Computed values

DFT-r2SCAN predicts that CuAg2Zn3 in P4/mmm has a conventional cell volume (12 atoms) of 174.4 Å³.
DFT-PBEsol predicts that Mg2Pb2SnSe5 in I4/mmm has a conventional cell volume of 503.5 Å³, a number of atoms in the cell of 20 and a volume per atom of 25.18 Å³.
MS-PBEl predicts that TiTe3 (titanium tritelluride) in P4/mmm has a conventional cell volume (4 atoms) of 114.0 Å³.
DFT-PBE predicts that Ga5AlP6 in Cm has a conventional cell volume (24 atoms) of 500.4 Å³.